Simulation summary

Crystal	Symmetry	Method	Result
CrCe$_3$N$_6$	Cmc2$_1$, orthorhombic	DFT (r2SCAN)	number of 5d electrons per cerium atom in filled states 1.7; centroid of the occupied Ce 5d PDOS (E$_{VBM}$ = 0) -2.53 eV; number of 4f electrons per cerium atom in filled states 1.0; centroid of the occupied Ce 4f PDOS (E$_{VBM}$ = 0) -0.96 eV; number of 3d electrons per chromium atom in filled states 4.1; centroid of the occupied Cr 3d PDOS (E$_{VBM}$ = 0) -3.37 eV
WNb$_2$Ba$_4$O$_{12}$	R3m, rhombohedral	DFT (r2SCAN)	number of 5p electrons per barium atom in filled states 5.9; centroid of the occupied Ba 5p PDOS (E$_{VBM}$ = 0) -10.24 eV; number of 4d electrons per niobium atom in filled states 2.6; centroid of the occupied Nb 4d PDOS (E$_{VBM}$ = 0) -3.10 eV; number of 5d electrons per tungsten atom in filled states 3.1; centroid of the occupied W 5d PDOS (E$_{VBM}$ = 0) -4.01 eV
AlZrSc$_2$O	P4/mmm, tetragonal	DFT (r2SCAN)	number of 3d electrons per scandium atom in filled states 1.8; occupied Sc 3d band centre relative to E$_F$ -2.16 eV; number of 4d electrons per zirconium atom in filled states 3.2; occupied Zr 4d band centre relative to E$_F$ -1.89 eV; number of 3p electrons per aluminum atom in filled states 2.6; occupied Al 3p band centre relative to E$_F$ -2.34 eV
HfZr2Ni3PdAs4	Pm	DFT (r2SCAN)	number of 5d electrons per hafnium atom in filled states 3.1; occupied Hf 5d band centre relative to E$_F$ -3.32 eV; number of 4d electrons per zirconium atom in filled states 3.2; occupied Zr 4d band centre relative to E$_F$ -3.06 eV; number of 3d electrons per nickel atom in filled states 8.9; occupied Ni 3d band centre relative to E$_F$ -2.24 eV
ZnAuYb	Pnma, orthorhombic	DFT (r2SCAN)	number of 3d electrons per zinc atom in filled states 10; occupied Zn 3d band centre relative to E$_F$ -7.57 eV
In6WO12	R-3	DFT (r2SCAN)	number of 5s electrons per indium atom in filled states 0.5; centroid of the occupied In 5s PDOS (E$_{VBM}$ = 0) -4.58 eV; number of 5p electrons per indium atom in filled states 0.7; centroid of the occupied In 5p PDOS (E$_{VBM}$ = 0) -2.88 eV; number of 5d electrons per tungsten atom in filled states 3.0; centroid of the occupied W 5d PDOS (E$_{VBM}$ = 0) -3.98 eV
AgCd3Cl8	C2/m	r2SCAN+rVV10	number of 4d electrons per silver atom in filled states 9.5; centroid of the occupied Ag 4d PDOS (E$_{VBM}$ = 0) -3.17 eV; number of 4d electrons per cadmium atom in filled states 10; centroid of the occupied Cd 4d PDOS (E$_{VBM}$ = 0) -7.16 eV; number of 3p electrons per chlorine atom in filled states 5.6; centroid of the occupied Cl 3p PDOS (E$_{VBM}$ = 0) -2.23 eV
SnPtS	P2$_1$3, cubic	DFT (r2SCAN)	number of 5d electrons per platinum atom in filled states 8.8; centroid of the occupied Pt 5d PDOS (E$_{VBM}$ = 0) -3.35 eV; number of 5s electrons per tin atom in filled states 1.5; centroid of the occupied Sn 5s PDOS (E$_{VBM}$ = 0) -7.06 eV; number of 5p electrons per tin atom in filled states 2.3; centroid of the occupied Sn 5p PDOS (E$_{VBM}$ = 0) -3.36 eV
HfTa5	Cmmm	DFT (r2SCAN)	number of 5d electrons per hafnium atom in filled states 3.1; occupied Hf 5d band centre relative to E$_F$ -1.68 eV; number of 5d electrons per tantalum atom in filled states 4.0; occupied Ta 5d band centre relative to E$_F$ -1.67 eV
AlY$_4$Ge$_8$	Pmm2, orthorhombic	DFT (r2SCAN)	number of 4d electrons per yttrium atom in filled states 2.2; occupied Y 4d band centre relative to E$_F$ -2.73 eV; number of 3p electrons per aluminum atom in filled states 2.0; occupied Al 3p band centre relative to E$_F$ -5.71 eV; number of 4s electrons per germanium atom in filled states 1.4; occupied Ge 4s band centre relative to E$_F$ -8.45 eV
Heusler GaNbNi$_2$	Fm$\bar{3}$m, cubic	DFT (r2SCAN)	number of 4p electrons per gallium atom in filled states 2.6; occupied Ga 4p band centre relative to E$_F$ -3.81 eV
Ta2Pd8Al	Immm	DFT (r2SCAN)	number of 5d electrons per tantalum atom in filled states 3.7; occupied Ta 5d band centre relative to E$_F$ -3.23 eV; number of 4d electrons per palladium atom in filled states 9.2; occupied Pd 4d band centre relative to E$_F$ -3.59 eV; number of 3p electrons per aluminum atom in filled states 2.2; occupied Al 3p band centre relative to E$_F$ -3.57 eV
CuCaSrGe$_2$Si	Fmmm, orthorhombic	DFT (r2SCAN)	number of 3p electrons per silicon atom in filled states 3.5; occupied Si 3p band centre relative to E$_F$ -2.77 eV
C$_5$H$_6$ClN$_3$	P2$_1$/c, monoclinic	r2SCAN+rVV10	number of 2p electrons per carbon atom in filled states 2.6; centroid of the occupied C 2p PDOS (E$_{VBM}$ = 0) -5.55 eV; number of 1s electrons per hydrogen atom in filled states 0.7; centroid of the occupied H 1s PDOS (E$_{VBM}$ = 0) -5.90 eV; number of 2p electrons per nitrogen atom in filled states 3.6; centroid of the occupied N 2p PDOS (E$_{VBM}$ = 0) -4.28 eV
AlRu$_4$Ge$_3$	P4/mmm, tetragonal	DFT (r2SCAN)	number of 4d electrons per ruthenium atom in filled states 7.6; occupied Ru 4d band centre relative to E$_F$ -2.58 eV; number of 3p electrons per aluminum atom in filled states 2.0; occupied Al 3p band centre relative to E$_F$ -4.12 eV; number of 4s electrons per germanium atom in filled states 1.3; occupied Ge 4s band centre relative to E$_F$ -9.85 eV
Sc$_6$PtO$_{12}$	R$\bar{3}$, rhombohedral	DFT (r2SCAN)	number of 5d electrons per platinum atom in filled states 7.1; occupied Pt 5d band centre relative to E$_F$ -5.02 eV; number of 3d electrons per scandium atom in filled states 1.2; occupied Sc 3d band centre relative to E$_F$ -2.84 eV; number of 2p electrons per oxygen atom in filled states 4.9; occupied O 2p band centre relative to E$_F$ -2.45 eV
Rh$_3$LaAs$_2$	C2/m, monoclinic	DFT (r2SCAN)	number of 4s electrons per arsenic atom in filled states 1.5; occupied As 4s band centre relative to E$_F$ -12.08 eV; number of 4p electrons per arsenic atom in filled states 3.4; occupied As 4p band centre relative to E$_F$ -4.50 eV
TlTcZr$_2$	P4/mmm, tetragonal	DFT (r2SCAN)	number of 4d electrons per zirconium atom in filled states 3.0; occupied Zr 4d band centre relative to E$_F$ -2.16 eV; number of 4d electrons per technetium atom in filled states 6.2; occupied Tc 4d band centre relative to E$_F$ -2.23 eV; number of 6s electrons per thallium atom in filled states 1.3; occupied Tl 6s band centre relative to E$_F$ -7.35 eV
La4Ni2GaGe4	C2/m	DFT (r2SCAN)	number of 4p electrons per germanium atom in filled states 2.9; occupied Ge 4p band centre relative to E$_F$ -2.42 eV
Sr8BiSb3I4	R-3m	r2SCAN+rVV10	number of 5p electrons per antimony atom in filled states 5.0; centroid of the occupied Sb 5p PDOS (E$_{VBM}$ = 0) -0.81 eV; number of 5p electrons per iodine atom in filled states 5.7; centroid of the occupied I 5p PDOS (E$_{VBM}$ = 0) -4.08 eV
Hg2SnSe4	I-4	r2SCAN+rVV10	number of 5d electrons per mercury atom in filled states 10; centroid of the occupied Hg 5d PDOS (E$_{VBM}$ = 0) -6.46 eV; number of 5s electrons per tin atom in filled states 1.3; centroid of the occupied Sn 5s PDOS (E$_{VBM}$ = 0) -8.07 eV; number of 5p electrons per tin atom in filled states 2.1; number of 4p electrons per selenium atom in filled states 4.7
UPuRuPd	F-43m	DFT (r2SCAN)	number of 6d electrons per uranium atom in filled states 2.9; occupied U 6d band centre relative to E$_F$ -2.62 eV; number of 5f electrons per uranium atom in filled states 2.9; occupied U 5f band centre relative to E$_F$ -1.29 eV; number of 6d electrons per plutonium atom in filled states 2.5; occupied Pu 6d band centre relative to E$_F$ -2.77 eV
tetragonal perovskite SnSrO$_3$	-	DFT (r2SCAN)	number of 5s electrons per tin atom in filled states 0.6; centroid of the occupied Sn 5s PDOS (E$_{VBM}$ = 0) -6.54 eV; number of 5p electrons per tin atom in filled states 0.9; centroid of the occupied Sn 5p PDOS (E$_{VBM}$ = 0) -3.65 eV; number of 2p electrons per oxygen atom in filled states 5.2; centroid of the occupied O 2p PDOS (E$_{VBM}$ = 0) -1.67 eV
BiRhAs	P2$_1$/c, monoclinic	DFT (r2SCAN)	number of 4s electrons per arsenic atom in filled states 1.7; occupied As 4s band centre relative to E$_F$ -11.28 eV; number of 4p electrons per arsenic atom in filled states 3.4; occupied As 4p band centre relative to E$_F$ -3.58 eV